First-principles data

Within DFT-r2SCAN, Ca-site Y adjacent to Ca-site Y in fluorite CaF2 (remark: the host may rearrange around Y_Ca–Y_Ca(0); the host may rearrange around Y_Ca(-1)) is found to have a complex binding energy (Y(Ca)′ + Y(Ca)^{•} → (Y(Ca)–Y(Ca))^{×}, positive = bound) of 0.98 eV.